the study of doping limits (r²SCAN+rVV10, against HSE06's band edges) run on Sb₄Te₃Se₃ in R3m finished: VBM-referenced Fermi energy at the hole-doping limit = -0.25 eV, n-type pinning energy below the CBM = 0.15 eV
the study of doping limits (r²SCAN, against HSE06's band edges) run on CaAu₃Ta₆Nb₅O₃₀ in R3 finished: VBM-referenced Fermi energy at the hole-doping limit = -0.23 eV
the study of doping limits (r²SCAN+rVV10, against HSE06's band edges) run on Zn2SiTe4 in I-4 finished: VBM-referenced Fermi energy at the hole-doping limit = 0.04 eV, n-type pinning energy below the CBM = 0.50 eV
the study of doping limits (r²SCAN+rVV10, against HSE06's band edges) run on CuAu-ordered GaAlAs₂ finished: VBM-referenced Fermi energy at the hole-doping limit = -0.50 eV, n-type pinning energy below the CBM = -0.23 eV